BaPuO2N (space group P4/mmm)
functional: r2SCAN meta-GGA
mean Bader basin volume V$_{Bader}$ of Ba: 23.9 Å³
mean Bader basin volume V$_{Bader}$ of Pu: 14.8 Å³
mean Bader basin volume V$_{Bader}$ of O: 14.1 Å³
mean Bader basin volume V$_{Bader}$ of N: 14.8 Å³

Ca$_{3}$Cr$_{2}$O$_{7}$ (space group I4/mmm)
functional: r²SCAN+U
mean Bader charge on calcium atoms: 1.61 e
mean Bader charge on chromium atoms: 2.08 e
mean Bader charge on oxygen atoms: -1.28 e

Ba$_{3}$Ga$_{2}$ (space group C2/c)
functional: r2SCAN meta-GGA
optical dielectric constant (real part, 633 nm): -0.56
imaginary part of the dielectric function at 633 nm: 13

LuCu5 (space group F-43m), (110) surface, ending in LuCu3 over 2 Cu
functional: r2SCAN meta-GGA
WF: 3.5 eV

GaWMoO$_{6}$ (space group Pc)
functional: r²SCAN+U
ρ: 7.51 g/cc

Mg2Zn3Ga8 (space group C2/m)
functional: r2SCAN meta-GGA
volume: 18 Å3/atom

Sc$_{5}$ZrPt$_{6}$ (space group Immm)
functional: r2SCAN meta-GGA
optical dielectric constant (real part, 633 nm): -6.2
imaginary part of the dielectric function at 633 nm: 7.9

RbIO$_{3}$ (rubidium iodate) (space group R3m)
functional: r2SCAN meta-GGA
n (E ⊥ c): 1.864
refractive index for polarisation parallel to the c-axis: 1.731

Sr$_{3}$MgRh$_{3}$ (space group Cmcm)
functional: r2SCAN meta-GGA
Fermi-level density of states: 0.39 per eV per atom

MgAl$_{2}$Te$_{2}$Se$_{2}$ (space group P1)
functional: r²SCAN+rVV10
m$_{e}$* (DOS): 0.62 m_0
effective conduction band density of states (300 K): 1.2e+19 per cm³
ΔE to next CB: 0.02 eV
effective mass of holes: 1.2 m_0
valence-band density-of-states effective mass: 2.8 m_0
hole effective density of states (Nv) at 300 K: 1.2e+20 per cm³

Cs$_{2}$MoOBr$_{5}$ (space group I4mm), lattice fixed to that of Cs$_{2}$MoOCl$_{5}$
functional: DFT (PBEsol)
minimum optical phonon frequency ω$_{min}$ at the Γ point (imaginary modes negative): 10.29 1/cm

CsCN3O6 (space group P21/c), (001) surface, ending in O (out of NO) over N (out of NO), O, NO, O, CsC, O, N, 2 O, N, O, CsC, O, NO, O, NO, NO and O, from the bulk band edges
functional: r2SCAN meta-GGA
conduction band minimum below the vacuum level: 4.5 eV

TiTa$_{6}$W$_{5}$ (space group Immm)
functional: r2SCAN meta-GGA
mean Bader charge on titanium atoms: 1.12 e
mean Bader charge on tantalum atoms: 0.54 e
mean Bader charge on tungsten atoms: -0.87 e

ML MoSi$_{2}$N$_{4}$/Mg(10-10)
functional: r²SCAN+rVV10
unrelaxed separation energy per unit area: 0.243 J/m²
interfacial separation d$_{int}$: 3.39 Å
WF of the contact: 3.68 eV
vacuum level shift on adding the 2D layer: -0.131 eV

Ag$_{24}$Mg$_{7}$InF$_{48}$ (space group P-1)
functional: r2SCAN meta-GGA
computed energy band gap: 0.0 eV

Ta$_{2}$NiS$_{6}$ (space group P-3m1)
functional: r²SCAN+rVV10
remark: the magnetic order is undecided
total magnetic moment per atom: 0.1 μB/atom

MgNiO$_{2}$ (space group I4$_{1}$/amd), +2% (001) biaxial strain
functional: r2SCAN meta-GGA
remark: not the ground state; without LO-TO splitting
highest Γ-point phonon frequency: 529 1/cm

Ca$_{2}$IrPtSn$_{4}$ (space group Amm2)
functional: r2SCAN meta-GGA
reflectivity at 450 nm: 49 %
reflectivity at 550 nm: 50 %
reflectivity at 633 nm: 48 %
reflectivity at 650 nm: 48 %

ZnWN2 (space group P63/mmc), Li on Zn's site
functional: DD-RSH-CAM
transition level ε(0/-) measured from the VBM: 0.01 eV
transition level ε(0/-) measured down from the CBM: 0.83 eV

Rh$_{2}$FeSn (space group Fm-3m)
functional: r2SCAN meta-GGA
remark: elastically unstable
ρ: 10.5 g/cc

BaPdSb (space group P-6m2)
functional: PET-OMat-S (machine-learned potential)
formation energy from the elements: -0.9 eV/atom

BaNb$_{3}$O$_{7}$N (space group Cm)
functional: r²SCAN shifted to the HSE06 gap
n (λ = 589 nm, E at 14° to a): 2.22
refractive index at 589 nm at 15° to the c axis: 2.39
refractive index along the b axis at 589 nm: 2.47

Sr2La2O5 (space group Cmce), electrons
functional: r²SCAN with spin–orbit coupling
Seebeck coefficient (1e+18 cm⁻³ doping, 900 K): -689 μV/K
Seebeck coefficient (1e+19 cm⁻³ doping, 900 K): -491 μV/K
Seebeck coefficient (1e+20 cm⁻³ doping, 900 K): -294 μV/K
Seebeck coefficient (1e+21 cm⁻³ doping, 900 K): -107 μV/K

RbPbVO$_{5}$ (space group C2/c)
functional: r²SCAN shifted to the HSE06 gap
computed onset energy in excess of the band gap E$_{g}$: 0.25 eV
direct absorption edge (α = 10 μm⁻¹): 3.62 eV
linear absorption coefficient (direct transitions, 589 nm): 0.00 per μm
ideal solar cell efficiency η (thickness L = 0.5 μm, direct absorption): 8.1 %

P63/mmc Zr(10-11) on I41/amd ZrSiO4(100)
functional: r²SCAN+rVV10
shortest interfacial contact distance: 2.27 Å
dipole potential step across the interface: -0.08 eV

Sc$_{4}$Pd$_{5}$Pt$_{4}$ (space group I4/m)
functional: r2SCAN meta-GGA
DOS at the Fermi level (SOC included): 0.42 per eV per atom

NaAs (space group P2$_{1}$/c)
functional: r2SCAN meta-GGA
wavenumber ν̃ of the most intense IR line: 131 1/cm
IR intensity of the most intense mode: 50.6 km/mol
total infrared absorption intensity: 234 km/mol
highest polar LO phonon frequency: 233 1/cm

BaTiN2 (space group P4/nmm)
functional: r²SCAN with spin–orbit coupling
remark: The undoped crystal's own electrons and holes change the coefficient by 10 μV/K or more up to 10¹⁸ per cm³ at 900 K, and the second set's often at heavier doping and lower temperature too. Those values hang on the gap, and on giving electrons and holes the same relaxation time. r2SCAN usually makes a gap too narrow. HSE06 gives these bands a gap of 1.74 eV
intrinsic carrier density at 600 K: 1.2e+16 per cm³
intrinsic carrier density at 900 K: 4.8e+17 per cm³

(10-10) Ag$_{5}$Se surface (space group P-62m), 8.7 Å thick layer
functional: HISS
WF: 4.0 eV

AgRhF$_{5}$ (space group C2/c)
functional: r2SCAN meta-GGA
μ_0M_s: 0.12 T
spin polarization at the Fermi level: -100 %

Ba$_{2}$Pt (space group R-3m)
functional: DFT (PBEsol)
elastic stiffness c13: 8.77 GPa
elastic stiffness c33: 14.63 GPa
elastic stiffness c44: 4.44 GPa
direction-averaged Drude plasma frequency: 2.586 eV
ħω_p,ab: 2.607 eV
ħω_p,c: 2.545 eV

V$_{2}$BrClF$_{4}$ (space group P2$_{1}$/m)
functional: r²SCAN+U+rVV10
maximum local moment m$_{max}$: 1.53 Bohr magnetons
μ_0M_s: 0.00 T
lowest energy among non-FM spin configurations, referenced to FM: -11 meV per magnetic atom